Crystal & Symmetry & Theory & Result \\
\hline
HfZrAg & I4mm & PBEsol & unit cell volume 121.2 Å³; number of atoms in the cell 6 \\
SnGeSi$_2$O$_8$ & Pmmm & rigid-ion Morse (force field) & cell volume (12 atoms) 113.9 Å³ \\
Ti$_2$V$_3$Mn & R-3m & MACE-MPA-0 (machine-learned potential) & unit cell volume (hexagonal axes) 259.0 Å³; number of formula units Z 3 \\
Sc$_4$SnBiN$_2$ & P-6m2 & PET-OMat-S (machine-learned potential) & cell volume (Z = 1) 140.8 Å³ \\